Computed values

Calculations on Ti2Mo2C3 [C2/m] with r2SCAN meta-GGA yield a C46 of -3.7 GPa.
With r2SCAN+U+rVV10 shifted to the HSE06 gap, we obtain for PuTiBr6 [C2/m] a zero-frequency electronic refractive index of 1.99, a high-frequency relative permittivity of 3.98, a refractive index at 589 nm of 2.08, a double refraction at long wavelengths of 0.153, a Δn at 589 nm of 0.210 and an E_onset (direct absorption, α = 1/μm) of 2.81 eV.
Calculations on GaO(OH) (gallium oxyhydroxide) [R3m] with r2SCAN+rVV10 yield a density of 4.90 g/cm^3, an energy above the convex hull of competing phases of 31 meV/atom and a crystal binding energy relative to isolated atoms of 4.52 eV/atom. As measured, GaO(OH) (orthorhombic, Pnma) has a density of 5.2 g/cm³.
With DFT (PBEsol), we obtain for TiSn2 [Fddd] a bulk modulus B of 81 GPa.
With DFT (PBEsol), we obtain for Ge substituting for C in Ta3AlC2 [P63/mmc] (1 in 16) a substitutional energy of 4.75 eV.
With r2SCAN shifted to the HSE06 gap, we obtain for Cs2SrCaF6 [P4/mmm] an E_onset (direct absorption, α = 1/μm) of 8.85 eV, a calculated E_onset − Eg of 0.18 eV, an E_onset (direct absorption, α = 10/μm) of 9.72 eV, an optical absorption coefficient for vertical transitions at a wavelength of 589 nm of 0.00 per μm and a limiting efficiency of a 0.5-micrometre-thick solar cell based on the direct absorption spectrum of 0.0 %.
With r2SCAN meta-GGA, we obtain for Ba11Sr4 [P42/mnm] a mean Bader basin volume V_Bader of Ba of 62.8 Å3 and a mean Bader basin volume V_Bader of Sr of 72.2 Å3.
With r2SCAN+rVV10 and r2SCAN, we obtain for BaCaMgSbAs [Cmc2_1] a maximum e33 over all directions of 0.27 C/m2, a highest longitudinal piezoelectric charge constant d of 5.1 pC/N, a maximum shear piezoelectric charge constant of 9.8 pC/N, an absolute value of the hydrostatic piezoelectric charge coefficient of 1.5 pC/N, an effective g33 along the optimum direction of 34.0 mV m/N and a largest squared thickness coupling factor of 0.7 %.
Calculations on davemaoite (calcium metasilicate) [Pm-3m] with r2SCAN meta-GGA (remark: has imaginary modes; without LO-TO splitting) yield a highest-frequency Γ mode without LO–TO splitting of 739 cm-1.
With r2SCAN meta-GGA, we obtain for YSc4Ga5 [P4/mmm] a (ρλ)_max (worst transport axis) of 35.7 ×10⁻¹⁶ Ω m².
With r2SCAN meta-GGA, we obtain for Ba2Ag6Ga3 [P-62m] an enthalpy of formation of -0.20 eV/atom.
With r2SCAN meta-GGA, we obtain for Ga3AlSb4 [Amm2] ([001] axis strained uniaxially by +2.4%) an E_strained − E_unstrained of 3.348 meV/atom and an applied uniaxial stress (σ > 0 for tension) of 1.571 GPa.
With r2SCAN meta-GGA, we obtain for MoSnSb [Fddd] an enthalpy of formation of 0.11 eV/atom.
With r2SCAN+U+rVV10, we obtain for Ag6MnBr12 [R-3] a saturation magnetization of 0.087 T and a P(EF) of 17 %.
Calculations on Nb3Ir2In3 [P-62m] with r2SCAN meta-GGA yield a real permittivity ε′ at 633 nm of 1.6 and an imaginary part of the dielectric function at 633 nm of 22.
Calculations on electrons in vacancy-ordered double perovskite Rb2SnBr6 [Fm-3m] with HSE06 with spin–orbit coupling yield a maximum S²σ/τ at 300 K of 2.3 ×10¹⁰ W/(m K² s), a maximum S²σ/τ at 600 K of 6.3 ×10¹⁰ W/(m K² s) and a maximum S²σ/τ at 900 K of 11 ×10¹⁰ W/(m K² s).